At the r2SCAN shifted to the HSE06 gap with spin–orbit coupling level, BiYOSe$_2$ in P4/nmm shows a direct absorption at 589 nm of 59 per μm and an efficiency of an ideal solar cell 0.5 μm thick by direct absorption of 11.6 %.

According to r2SCAN shifted to the HSE06 gap, TiFeRuGe in F-43m has a direct absorption at 589 nm of 11 per μm and an efficiency of an ideal solar cell 0.5 μm thick by direct absorption of 27.8 %.

At the r2SCAN+rVV10 shifted to the HSE06 gap level, UPaRb$_2$S$_6$ in Fm-3m shows a direct absorption at 589 nm of 18 per μm and an efficiency of an ideal solar cell 0.5 μm thick by direct absorption of 29.1 %.

At the r2SCAN shifted to the HSE06 gap level, spinel-type Al$_2$HgSe$_4$ shows a direct absorption at 589 nm of 5.3 per μm and an efficiency of an ideal solar cell 0.5 μm thick by direct absorption of 30.7 %.